Calculated properties

KGaUCl6 in P-31c / r²SCAN+U / hole mass (in the ab plane) 3.9 m_e
Ge2SeS in P2_1/m, #11, at 600 kelvin / r²SCAN+rVV10 / cubic forces at classical thermal displacements percent of harmonic 27 / four phonon percent of heat carrying phonons scattering 17 / tunnelling percent of conductivity 7
YMn5Al7 in Cm, #8 / DFT (r2SCAN) / states at the Fermi level 0.55 per eV per atom
magnesium metaborate in Pbcn, #60, at 300 kelvin / DFT (r2SCAN) / frequency below which heat is carried (50%) 141 cm-1 / frequency below which heat is carried (90%) 631 cm-1
EuOs2P2 in I4/mmm, #139 / DFT (r2SCAN) / energy of formation -0.79 eV per atom
Y2ZnS4 in Pnma, Zn vacancy / r²SCAN with HSE06 band edges / emission width at 300 K (electron capture at charge -1) 0.44 eV
BaAg2O2 in I41/amd, K on Ba's site, in equilibrium with the phases into which the crystal would decompose / r²SCAN with HSE06 band edges / formation energy with Fermi level at valence band top (charge 0) 0.94 eV / formation energy with Fermi level at valence band top (charge -1) 0.99 eV
TbAgGa2 in Pnma, (211) surface / DFT (r2SCAN) / surface energy 1.12 J/m²
V2SiO4 in Pnma, #62 / r²SCAN+U (remark: the magnetic order is undecided) / largest atomic moment 2.27 μB / magnetisation 0.00 T / lead of parallel spins over the best other order -67 meV per magnetic atom
Sr2Pd4InGa3 in P-4m2, #115 / DFT (r2SCAN) / field gradient Vzz (Sr) 1.40 ×10²¹ V/m² / field gradient's asymmetry (Sr) 0.16 / quadrupole coupling size (Sr) 10.3 MHz / highest NQR line (Sr) 1.71 MHz / field gradient Vzz (In) -2.69 ×10²¹ V/m² / field gradient's asymmetry (In) 0.00
CaTi2S4 in C2/m / DFT (r2SCAN) / magnetisation 0.16 T / spin polarisation at Fermi level 99 %
La2PdZn3 in Pmm2, #25 / DFT (r2SCAN) / field gradient Vzz (Pd) 14.0 ×10²¹ V/m² / field gradient's asymmetry (Pd) 0.23 / quadrupole coupling size (Pd) 224 MHz / highest NQR line (Pd) 66.4 MHz
CuAlGe2O6 in R3, #146, at 8 GPa / DFT (r2SCAN) / lowest optical phonon at the zone centre (negative if imaginary) 118.7 cm⁻¹
K4B10O15(OH)4 in C2/c, #15, H_i defect, defect formation energy minimized over growth conditions / r²SCAN with HSE06 band edges / formation energy with Fermi level in mid gap 1.24 eV
Ca2GaSbO6 in I4/m, #87 / r²SCAN+D3(BJ) / highest zone-centre vibration of the computed cell 809.1 cm⁻¹
PrNiO3 in R-3c / DFT (r2SCAN) / mean spins with what they induce (Ni) 1 μB
BaSr2Ag6 in P6/mmm, #191 / DFT (r2SCAN) / permittivity at 633 nm (ε1) -8.9 / permittivity at 633 nm (ε2) 13
InP(110) [F-43m] grown on CuGaTe2(110) [I-42d] / hybrid DFT (HSE06) (remark: this method missed its lab check) / conduction offset (film less substrate) -0.56 eV
amorphous lanthanum-hafnium-oxygen (18.2 at.% La, 18.2 at.% Hf and 63.6 at.% O), Ru_Hf defect, site average, EF = 0 at the VBM, chemical potentials from bulk hcp Ru and hcp Hf / DFT (r2SCAN) (remark: the same calculation in HSE06 failed its lab check; a learned potential made the glass) / formation energy (charge +2) 6.30 eV / formation energy (charge +1) 6.50 eV / formation energy (charge 0) 8.11 eV / formation energy (charge -1) 10.33 eV / formation energy (charge -2) 12.97 eV
CdI2-type tin diselenide / G0W0@r²SCAN (with r²SCAN's spin-orbit coupling added) / calculated least direct gap by G0W0 with spin-orbit coupling 1.62 eV / calculated excess of the least direct gap over the band gap by G0W0 with spin-orbit coupling 0.55 eV
CuInSiS4 in I-4 / DFT (r2SCAN) / mean electron mass 0.31 electron masses
K2InCl3 in Pmmn, #59 / r²SCAN+rVV10 / hole mass (along c) 0.37 m_e / hole mass (along a) 6.5 m_e / hole mass (along b) 15 m_e
Rb2TeCl6(111) [Fm-3m] grown on ZrO2(101) [P4_2/nmc] / r²SCAN+rVV10 with HSE06 band edges / valence offset (film less substrate) 0.764 eV / conduction offset (film less substrate) -1.85 eV
yttrium disulfide in C2/m, #12, electron transport / r²SCAN with spin–orbit coupling / Seebeck coefficient at 600 K (doping 1e+18 per cm³) -536 μV/K / Seebeck coefficient at 600 K (doping 1e+19 per cm³) -341 μV/K / Seebeck coefficient at 600 K (doping 1e+20 per cm³) -175 μV/K / Seebeck coefficient at 600 K (doping 1e+21 per cm³) -105 μV/K